Computed values

Mg1 O1 Y3 (Pm-3m) / r²SCAN / lowest zone-centre optic mode frequency (negative when imaginary): 130.9 cm⁻¹
LaIrCo2 (C2/m) / SevenNet-0 (machine-learned potential) / lowest zone-centre optic mode frequency (negative when imaginary): 55.48 cm⁻¹
In1 Pd3 (Pm-3m), +1% uniaxial strain along [001] / PET-OMAD-S (machine-learned potential) / lowest zone-centre optic mode frequency (negative when imaginary): 117.4 cm⁻¹
Si5 Sn1 (I-4m2) / PET-OMAD-S (machine-learned potential) / lowest zone-centre optic mode frequency (negative when imaginary): 76.00 cm⁻¹ / mean κ_lat (T = 300 K): 29.95 W/m-K / κ_L perpendicular to c at 300 K: 35.12 W/m-K / orientation-averaged phonon thermal conductivity at 300 K for isotopically pure material: 31.98 W/m-K
Ni1 Ru5 (P-6m2), +3.6% uniaxial strain along [1-100] / PET-OMat-S (machine-learned potential) / lowest zone-centre optic mode frequency (negative when imaginary): 82.49 cm⁻¹
CaYPt2 (P4/mmm) / r²SCAN / lowest zone-centre optic mode frequency (negative when imaginary): 71.26 cm⁻¹
L21 TiNi2Ga / N12 / lowest zone-centre optic mode frequency (negative when imaginary): 110.2 cm⁻¹
Co1 Ni2 Pd1 (R3m), +1.2% biaxial strain in the (0001) plane / PET-OMat-S (machine-learned potential) / lowest zone-centre optic mode frequency (negative when imaginary): 78.25 cm⁻¹